Calculated properties

Pd5Pb3 (C2/c) | r2SCAN meta-GGA | E_hull 10 meV per atom | cohesive energy of the solid 3.91 eV/atom | DOS at the Fermi level 0.54 per eV per atom | band value of the electronic specific heat coefficient 10.16 mJ/(mol K²) | density ρ 12.63 g/cm3 | formation energy with SOC -0.264 eV/atom
Zr4V3Mn5 (Amm2) | r2SCAN meta-GGA | E_hull 19 meV per atom | cohesive energy of the solid 4.55 eV/atom | DOS at the Fermi level 0.69 per eV per atom | band value of the electronic specific heat coefficient 19.6 mJ/(mol K²) | density ρ 6.65 g/cm3
beryllium telluride (BeTe) (P4_2/mnm) | DFT-LDA | lowest zone-center optical phonon frequency (negative if imaginary) 19.05 cm^-1 | mean linear expansion coefficient α at 300 K 5.988 ×10⁻⁶ K⁻¹ | Grüneisen coefficient at a temperature of 300 K 0.692 | heat capacity at 300 K under constant pressure 41.22 J/(mol K) | S(298.15 K) 54.00 J/(mol K) [experiment: BeTe (zinc blende, F-43m): linear thermal expansion coefficient 7.66 10⁻⁶/K (300 K)]
CuNiO2 (R-3m), fixed CuFeO2 cell | PBEsol+DMFT (remark: doubtful: a control may not isolate what it is meant to, or may not be quite as described) | γel 38.648 mJ/(mol K²)
lanthanum chromate(V) (LaCrO4) (I4_1/a), fixed LaMoO4 cell | PBEsol+DMFT | γel 31.434 mJ/(mol K²)
VPtGe (P2_1/m) | PBEsol+DMFT | γel 5.028 mJ/(mol K²)
4H-tin diselenide (SnSe2) (P6_3mc) | r2SCAN+rVV10 | CV,m at 50 K 27.3 J/(mol K) | CV,m at 100 K 53.7 J/(mol K) | CV,m at 200 K 68.4 J/(mol K) | CV,m at 298 K 71.7 J/(mol K) | CV,m at 600 K 74.1 J/(mol K) | CV,m at 1000 K 74.4 J/(mol K) [experiment: SnSe2 (P-3m1): heat capacity 76.7 J/(mol K) (298.15 K)]
SrCuSF (P4/nmm) | r2SCAN meta-GGA | CV,m at 50 K 29.6 J/(mol K) | CV,m at 100 K 60.0 J/(mol K) | CV,m at 200 K 85.2 J/(mol K) | CV,m at 298 K 92.4 J/(mol K) | CV,m at 600 K 98.0 J/(mol K) | CV,m at 1000 K 99.2 J/(mol K)
As3Se4 (R-3m) | r2SCAN+rVV10 | E_hull 133 meV per atom | cohesive energy of the solid 2.85 eV/atom | DOS at the Fermi level 0.44 per eV per atom | band value of the electronic specific heat coefficient 7.28 mJ/(mol K²) | density ρ 5.65 g/cm3
titanium arsenide (TiAs) (P6_3/mmc), under uniaxial strain of +1.5% in the [11-20] direction | PBEsol+DMFT | γel 2.492 mJ/(mol K²)
Ga2AsSb (P3m1) | DFT (PBEsol) | S(298.15 K) 145.68 J/(mol K)
MgAg2Ga (P63/mmc) | r2SCAN meta-GGA | E_hull 9 meV per atom | cohesive energy of the solid 2.69 eV/atom | DOS at the Fermi level 0.25 per eV per atom | band value of the electronic specific heat coefficient 2.36 mJ/(mol K²) | density ρ 7.03 g/cm3
manganese gallium nitride (Mn3GaN) (P4/mmm) | PBEsol+DMFT (remark: not the ground state) | γel 64.45 mJ/(mol K²)
Cu2InGaO4 (C2/m) | PET-OMAD-S (machine-learned potential) | lowest zone-center optical phonon frequency (negative if imaginary) 77.76 cm^-1 | mean linear expansion coefficient α at 300 K 8.783 ×10⁻⁶ K⁻¹ | Grüneisen coefficient at a temperature of 300 K 1.327 | heat capacity at 300 K under constant pressure 161.28 J/(mol K) | S(298.15 K) 188.48 J/(mol K)
VO(SeO3)·H2O (P-1) | r2SCAN+U+rVV10 | CV,m at 50 K 22.5 J/(mol K) | CV,m at 100 K 62.1 J/(mol K) | CV,m at 200 K 116.1 J/(mol K) | CV,m at 298 K 146.7 J/(mol K) | CV,m at 600 K 184.5 J/(mol K) | CV,m at 1000 K 200.7 J/(mol K)
amorphous La66Ba34 oxide | r2SCAN+rVV10 (remark: a learned potential made the glass) | vibrational entropy at 300 K 3.60 k_B per atom | energy of zero-point motion 42.5 meV per atom
Rb2MgTe2 (Ibam) | r2SCAN+rVV10 | vibrational entropy at 50 K 55.5 J/(mol K) | vibrational entropy at 100 K 116.0 J/(mol K) | vibrational entropy at 200 K 192.5 J/(mol K) | vibrational entropy at 298 K 240.0 J/(mol K) | vibrational entropy at 600 K 325.5 J/(mol K) | vibrational entropy at 1000 K 389.0 J/(mol K)
amorphous Zn0.56In0.24Si0.2O1.32 | r2SCAN+rVV10 (remark: a learned potential made the glass) | vibrational entropy at 300 K 2.55 k_B per atom | energy of zero-point motion 69.7 meV per atom
LuScTi4Co6 (I4/mmm) | PBEsol+DMFT | γel 53.33 mJ/(mol K²)
Ta2NbIr (P42/mmc) | r2SCAN meta-GGA | E_hull 0.0 meV per atom | cohesive energy of the solid 7.89 eV/atom | DOS at the Fermi level 0.38 per eV per atom | band value of the electronic specific heat coefficient 3.56 mJ/(mol K²) | density ρ 15.79 g/cm3 | formation energy with SOC -0.547 eV/atom
Y12Co6Si (Im-3) | r2SCAN meta-GGA | E_hull 47 meV per atom | cohesive energy of the solid 4.48 eV/atom | DOS at the Fermi level 0.52 per eV per atom | band value of the electronic specific heat coefficient 23.2 mJ/(mol K²) | density ρ 5.36 g/cm3
Ba3CaLa2Cu6O14 (Cmm2) | r2SCAN meta-GGA | E_hull 21 meV per atom | cohesive energy of the solid 5.08 eV/atom | DOS at the Fermi level 0.18 per eV per atom | band value of the electronic specific heat coefficient 11.2 mJ/(mol K²) | density ρ 6.43 g/cm3
BaIr2Co (R3m) | PBEsol+DMFT | γel 51.88 mJ/(mol K²)
La2RuAg (P4/mmm) | r2SCAN meta-GGA | E_hull 39 meV per atom | cohesive energy of the solid 4.51 eV/atom | DOS at the Fermi level 0.69 per eV per atom | band value of the electronic specific heat coefficient 6.52 mJ/(mol K²) | density ρ 8.09 g/cm3
Sr2AgIn2 (C2/m) | r2SCAN meta-GGA | E_hull 36 meV per atom | cohesive energy of the solid 2.72 eV/atom | DOS at the Fermi level 0.55 per eV per atom | band value of the electronic specific heat coefficient 6.50 mJ/(mol K²) | density ρ 5.50 g/cm3
SrCuSbSe3 (P2_1/m) | r2SCAN+rVV10 | CV,m at 50 K 70.8 J/(mol K) | CV,m at 100 K 118.8 J/(mol K) | CV,m at 200 K 141.0 J/(mol K) | CV,m at 298 K 145.8 J/(mol K) | CV,m at 600 K 148.8 J/(mol K) | CV,m at 1000 K 149.4 J/(mol K)
Ba2Cu(PO4)2 (C2/m) | r2SCAN meta-GGA | vibrational entropy at 50 K 26 J/(mol K) | vibrational entropy at 100 K 83 J/(mol K) | vibrational entropy at 200 K 186 J/(mol K) | vibrational entropy at 298 K 269 J/(mol K) | vibrational entropy at 600 K 450 J/(mol K) | vibrational entropy at 1000 K 603 J/(mol K)
NaNiIO6 (P312) | r2SCAN meta-GGA | vibrational entropy at 50 K 9.0 J/(mol K) | vibrational entropy at 100 K 34.2 J/(mol K) | vibrational entropy at 200 K 93.6 J/(mol K) | vibrational entropy at 298 K 149.4 J/(mol K) | vibrational entropy at 600 K 279.0 J/(mol K) | vibrational entropy at 1000 K 387.0 J/(mol K)
Ru4Co, (0001) film, ~11 Å slab cut parallel to {111} of the cubic parent structure, with Ir occupying the outermost Ru sites | PBEsol+DMFT | γel 22.480 mJ/(mol K²)
HfTiZnN (Cmcm) | r2SCAN+DMFT at 600 K with a fixed double counting | DMFT magnetic-ion character of the band-edge states (lesser of the two edge values, 0 if there is no gap or a broad band defines it) 0.00 % | electronic heat capacity coefficient by DMFT 4.44 mJ/(mol K²)
Cs4In3AlSi2P8 (P2_12_12) | r2SCAN+rVV10, quasi-harmonic to first order, at constant pressure, with the electrons' part, if any | r2SCAN-calculated heat capacity Cp at 300 K 410 J/(mol K)
La6CoAs2 (Pmc2_1) | r2SCAN+rVV10 | E_hull 70 meV per atom | cohesive energy of the solid 4.82 eV/atom | DOS at the Fermi level 0.77 per eV per atom | band value of the electronic specific heat coefficient 16.29 mJ/(mol K²) | density ρ 6.96 g/cm3